Calculated properties

| crystal | symmetry | case | experiment | functional | computed band gap [eV] |
|---|---|---|---|---|---|
| C18H8N4Te2 | C2/m | -2% biaxial strain in the (001) plane | - | HSE06+D3(BJ) | 0.0 |
| RbKNaAgF6 | F-43m, #216 | - | - | HSEsol | 0.0 |
| AlTe | P6_3/mmc, #194 | - | - | HSE06 | 1.5 |
| SrAu6Sn2 | P4/mmm, #123 | - | - | HSE06 | 0.0 |
| BSe | P-3m1, #164 | - | - | HSE06+D3(BJ) | 2.7 |
| C2H4N2Te2 | P2_1/c, #14 | - | - | CAM-B3LYP | 4.4 |
| TlBiBr4 | C2/c, #15 | - | - | HSE06 | 3.4 |
| Tl2MnCl4 | I4/mmm, #139 | - | - | HSE06 | 4.4 |
| FrKS | P4/nmm, #129 | - | - | HSE06 | 3.0 |
| ZnSnSbP | I212121 | - | - | HSE06 | 0.5 |
| In3Se4 | C2/m | (110) surface, 7.6 Å film | In3Se4 (phase not stated): optical gap 0.55 eV (approximate, self-doped n-type) | HSE06 | 0.0 |
| ordered GeS0.5Te0.5 | Cm, #8 | (100) biaxial strain, ε = +1.5% | - | B3PW91 | 1.3 |
| Sn4TiS4Se6 | P3m1, #156 | (0001) biaxial strain, ε = +0.75% | - | HSE06+D3(BJ) | 0.9 |
| MnPt3 | I4/mmm, #139 | - | - | r2SCAN | 0.0 |
| Cs2CuF4 | I4/mmm, #139 | - | - | HSE06 | 5.1 |
| Co3Ni12Al | P4/mmm, #123 | - | - | HSE06 | 0.0 |
| ordered HgSn0.5Si0.5P2 | I-4, #82 | - | - | an optimally tuned hybrid with spin-orbit coupling | 1.0 |
| Bi4As2S3 | P-3m1, #164 | - | - | r2SCAN+rVV10 | 0.8 |
| Ni8Ir2Ge | C2/m, #12 | - | - | HSE06 | 0.0 |
| lithium niobite (LiNbO2) | - | - | - | HSE06 | 2.4 |
| Ta3NbPd8 | C2/m | - | - | HSE06 | 0.0 |
| K3HCl2 | P-3m1, #164 | - | - | M05 | 5.6 |
| LaIn2BiSe4 | P2/m, #10 | (010) biaxial strain, ε = -2.4% | - | HSE06 | 0.0 |
| PdSb2O4 | P4/ncc, #130 | - | - | HSE06 | 1.1 |
| Ba5SrTe6 | C2/m | - | - | HSE06 | 2.3 |
| double perovskite LiBa2ReO6 | - | - | - | HSE06 | 3.2 |
| Li2Cu3(SeO3)2(SeO4)2 | C2/c, #15 | - | - | r2SCAN+U | 2.5 |
| HfSn4S4Se6 | P3m1, #156 | (0001) biaxial strain, ε = +1% | - | GW (G₀W₀@PBE) | 1.2 |
| Cu6Zn8Al | R-3, #148 | - | - | r2SCAN | 0.0 |
| ScBiO4 (001) surface | P2/c, #13 | 8.0 Å thick | - | HSE06 | 2.2 |
| TaNb2Co2Al7 | Cm, #8 | ε_[010] = +0.75%, uniaxial | - | PBEsol | 0.0 |
| LuSbCl6 | C2 | - | - | HSEsol | 4.4 |